- UPdSb2 (P4/nmm): r²SCAN U 6d PDOS per atom integrated over occupied states 2.7, U 5f PDOS per atom integrated over occupied states 3.0, EF-referenced center of mass of the occupied U 5f partial DOS -0.65 eV, Pd 4d PDOS per atom integrated over occupied states 9.3, EF-referenced center of mass of the occupied Pd 4d partial DOS -3.12 eV, Sb 5s PDOS per atom integrated over occupied states 1.5
- GaAl5As3Sb3 (Pm), neutral antimony-site vacancy (site 3 of 3), 24-atom cell: PBEsol (remark: doubtful) total spin moment ms of the cell 0.459 μB, highest spin magnetic moment among all atomic sites 0.050 μB
- intermetallic MnRh2Zn (Fm-3m): r²SCAN volume-normalized absorption cross section of a small nanosphere in water (400–700 nm) 14 μm²/μm³, volume-normalized absorption cross section of a small nanosphere in water (700–1350 nm) 5.0 μm²/μm³
- Sr2VWO6 (strontium vanadium tungsten oxide) (C2/m): r²SCAN+U minimum tungsten–oxygen bond distance d_min 1.91 Å, minimum vanadium–oxygen bond distance d_min 1.97 Å, minimum strontium–oxygen bond distance d_min 2.63 Å